[PBEsol] Pd3Co5Fe2 (space group #156) (remark: another spin order may be lower): total magnetic moment = 14.18 μB per formula unit
[r2SCAN] Ir3MnY2P4 (space group #115): magnetic moment = 0.00 μB/formula unit
[r2SCAN] Au3IrOF4 (space group P-1): magnetic moment = 0.00 μB/formula unit
[r2SCAN] Ba2Sr2NiCrOs2O12 (space group R-3m): magnetic moment = 4.0 μB/formula unit